Simulation summary

formula, symmetry, theory, result
AgScSe2, "P42/m, tetragonal", OFR2, volume of the conventional unit cell 236.4 Å³; number of atoms in the cell 8; volume per atom 29.55 Å³
KFeSiO4, "P63, hexagonal", r²SCAN+U, volume of the conventional unit cell (14 atoms) 215.0 Å³
SnBiVTe4, R3m, rev-vdW-DF2, "volume of the conventional unit cell (hexagonal axes, 21 atoms) 633.1 Å³; volume per atom 30.15 Å³"
cubic SrTiO3, "Pm-3m, cubic", r²SCAN+U+rVV10, volume of the conventional unit cell (5 atoms) 59.35 Å³
YAuPb, F-43m, GGA-PBE, volume of the conventional unit cell 321.4 Å³; number of atoms in the cell 12
HfZrNiP, Pm, LDA, volume of the conventional unit cell (8 atoms) 125.2 Å³
O1-LiTiS2, -, GGA-PBE, volume of the conventional unit cell (Z = 1) 64.12 Å³; volume per atom 16.03 Å³
RhSn2, Fm-3m, GGA-PBEsol, volume of the conventional unit cell 253.3 Å³; number of atoms in the cell 12; volume per atom 21.11 Å³
InSnTe2, "P4/mmm, tetragonal", r²SCAN, volume of the conventional unit cell (Z = 1) 125.3 Å³
ScAlRh2, Immm, r²SCAN, volume of the conventional unit cell 118.2 Å³; number of atoms in the cell 8
Mg2InAlS4, I-42m, r²SCAN, volume of the conventional unit cell 372.5 Å³; number of formula units Z 2; volume per atom 23.28 Å³
Nb2Co2GeGa, "Pmc21, orthorhombic", r²SCAN, volume of the conventional unit cell 168.4 Å³; number of atoms in the cell 12; volume per atom 14.03 Å³